First-principles data

* SrCdZnF6 (Aea2): r2SCAN+U, scaled to measurement r²SCAN+U emission energy Eem of Mn²⁺ 2.15 eV
* Ca3O2(CN2) (P-3m1): r2SCAN+U, scaled to measurement r²SCAN+U emission energy Eem of Mn²⁺ 1.89 eV